At the r2SCAN+rVV10 level, C5H6O2S3Se [P21/c] shows an energy offset between the first and second valence bands of 0.00 eV.

At the r2SCAN+rVV10 level, C9H7I2Mo [P-1] shows an energy offset between the first and second valence bands of 0.54 eV.

According to r2SCAN+rVV10, YAlSe$_3$ [No. 6] has an energy offset between the first and second valence bands of 0.20 eV.

At the r²SCAN level, Cs$_4$Zn$_3$F$_{10}$ [No. 64] shows an energy offset between the first and second valence bands of 0.00 eV.

According to r²SCAN, lithium dihydrogen arsenate [No. 33] has an energy offset between the first and second valence bands of 0.00 eV.

At the r²SCAN level, Ca2Pb [Pnma] shows an energy offset between the first and second valence bands of 0.63 eV.

According to r²SCAN, RbRhS$_2$ [No. 166] has an energy offset between the first and second valence bands of 0.46 eV.

According to r2SCAN+U, CoAuO$_2$ [No. 194] has an energy offset between the first and second valence bands of 0.00 eV.